First-principles data

Li$_{2}$PbPuBr$_{8}$ (P-1, #2) by r2SCAN+U -> energy above hull 33 meV/atom, density 4.64 g/cm³
Rb5ScO4 (Pmmn) by r²SCAN -> energy above hull 28 meV/atom, cohesive energy 3.76 eV/atom, density 3.77 g/cm³
Na$_{3}$Mn$_{2}$PaTe$_{6}$ (C2/m, #12) by r2SCAN+rVV10 -> energy above hull 8 meV/atom, cohesive energy 3.61 eV/atom, density 5.63 g/cm³, formation energy with spin-orbit coupling -0.931 eV/atom
La2Ti2O7 (Cmc21) by r²SCAN -> energy above hull 7 meV/atom, cohesive energy 7.01 eV/atom, density 5.78 g/cm³ [experiment: La2Ti2O7 (monoclinic layered perovskite, P21): density 5.78 g/cm³ (theoretical density from unit cell)]
CeHg$_{2}$I$_{8}$ (C2/m, #12) by r2SCAN+rVV10 -> energy above hull 78 meV/atom, cohesive energy 2.29 eV/atom, density 5.64 g/cm³, formation energy with spin-orbit coupling -0.710 eV/atom
K3AuPb4 (Pmmn) by r²SCAN -> energy above hull 0.0 meV/atom, cohesive energy 2.52 eV/atom, density 6.23 g/cm³, formation energy with spin-orbit coupling -0.376 eV/atom
RbCoO$_{2}$ (I-42d, #122) by r2SCAN+U -> energy above hull 0.0 meV/atom, density 4.56 g/cm³ [experiment: RbCoO2 (orthorhombic, Pbca): density 4.46 g/cm³ (powder, directly measured, not X-ray density)]
Na$_{2}$EuSiO$_{4}$ (I-42m, #121) by r²SCAN -> energy above hull 63 meV/atom, cohesive energy 5.18 eV/atom, density 4.64 g/cm³
ThAgPO (P4/nmm, #129) by r²SCAN -> energy above hull 0.0 meV/atom, cohesive energy 5.83 eV/atom, density 9.20 g/cm³, formation energy with spin-orbit coupling -2.065 eV/atom
RbNa3Cu2P2 (Pm) by r²SCAN -> energy above hull 54 meV/atom, cohesive energy 2.71 eV/atom, density 3.22 g/cm³
RbBaCoH$_{6}$ (F-43m, #216) by r²SCAN -> energy above hull 0.0 meV/atom, cohesive energy 2.84 eV/atom, density 3.79 g/cm³
Li$_{3}$BiI$_{6}$ (C2, #5) by r2SCAN+rVV10 -> energy above hull 8 meV/atom, cohesive energy 2.64 eV/atom, density 4.94 g/cm³, formation energy with spin-orbit coupling -0.980 eV/atom
Co$_{2}$FeGeO$_{6}$ (R3, #146) by r2SCAN+U -> energy above hull 41 meV/atom, density 5.92 g/cm³
C$_{18}$H$_{22}$MgO$_{14}$ (P-1, #2) by r2SCAN+rVV10 -> energy above hull 151 meV/atom, cohesive energy 4.91 eV/atom, density 1.69 g/cm³
Na$_{3}$LaHo$_{2}$Se$_{6}$ (C2/m, #12) by r2SCAN+rVV10 (remark: 4f levels left out) -> energy above hull 8 meV/atom, density 5.41 g/cm³
Sn$_{3}$I$_{4}$Br$_{2}$ (P-3m1, #164) by r2SCAN+rVV10 -> energy above hull 27 meV/atom, cohesive energy 2.74 eV/atom, density 4.91 g/cm³, formation energy with spin-orbit coupling -0.589 eV/atom
BaMgGe (P63/mmc) by r²SCAN -> energy above hull 89 meV/atom, cohesive energy 3.10 eV/atom, density 4.19 g/cm³ [experiment: BaMgGe (anti-PbFCl type, P4/nmm): density 4.56 g/cm³ (from cell volume, X-ray)]
Cs2NaAg3F12 (R-3) by r²SCAN -> energy above hull 4 meV/atom, cohesive energy 3.11 eV/atom, density 4.43 g/cm³
KC$_{6}$HO$_{4}$Cl$_{2}$·2H$_{2}$O (P2$_{1}$/c, #14) by r2SCAN+rVV10 -> energy above hull 228 meV/atom, cohesive energy 4.75 eV/atom, density 2.06 g/cm³
Er$_{3}$ONS$_{2}$ (C2/m, #12) by r²SCAN (remark: 4f levels left out) -> energy above hull 7 meV/atom, density 7.57 g/cm³
C$_{16}$H$_{15}$Br$_{3}$S$_{2}$ (P-1, #2) by r2SCAN+rVV10 -> energy above hull 137 meV/atom, cohesive energy 4.71 eV/atom, density 2.03 g/cm³
La$_{2}$PdInO$_{6}$ (P2$_{1}$/c, #14) by r²SCAN -> energy above hull 61 meV/atom, cohesive energy 5.57 eV/atom, density 7.23 g/cm³
AuIrS4 (P2/m) by r²SCAN -> energy above hull 0.0 meV/atom, cohesive energy 4.05 eV/atom, density 7.56 g/cm³, formation energy with spin-orbit coupling -0.331 eV/atom
Sr5CaTe6 (C2/m) by r2SCAN+rVV10 -> energy above hull 6 meV/atom, cohesive energy 4.26 eV/atom, density 4.76 g/cm³, formation energy with spin-orbit coupling -2.007 eV/atom
C6H8ClCuN2 (C2/c) by r2SCAN+rVV10 -> energy above hull 190 meV/atom, cohesive energy 4.59 eV/atom, density 1.93 g/cm³
BaCr(BO$_{3}$)$_{2}$ (P-1, #2) by r2SCAN+U -> energy above hull 86 meV/atom, density 4.32 g/cm³
RbBeInF$_{4}$ (P2$_{1}$/m, #11) by r²SCAN -> energy above hull 35 meV/atom, cohesive energy 4.41 eV/atom, density 3.69 g/cm³
NH$_{4}$Sn(C$_{2}$O$_{4}$)F (P2$_{1}$/c, #14) by r2SCAN+rVV10 -> energy above hull 99 meV/atom, cohesive energy 4.61 eV/atom, density 2.95 g/cm³, formation energy with spin-orbit coupling -1.126 eV/atom
Sr$_{2}$CuNpO$_{6}$ (C2/m, #12) by r2SCAN+U -> energy above hull 29 meV/atom, density 6.88 g/cm³, formation energy with spin-orbit coupling -2.864 eV/atom
TlSrScCl6 (P-31c) by r2SCAN+rVV10 -> energy above hull 49 meV/atom, cohesive energy 4.15 eV/atom, density 3.30 g/cm³, formation energy with spin-orbit coupling -2.310 eV/atom
MgSc2SnO6 (R3) by r²SCAN -> energy above hull 41 meV/atom, cohesive energy 6.05 eV/atom, density 4.75 g/cm³, formation energy with spin-orbit coupling -3.045 eV/atom
XeNO$_{3}$F (xenon(II) fluoride nitrate) (P2$_{1}$/c, #14) by r2SCAN+rVV10 -> energy above hull 176 meV/atom, cohesive energy 2.59 eV/atom, density 3.74 g/cm³, formation energy with spin-orbit coupling -0.228 eV/atom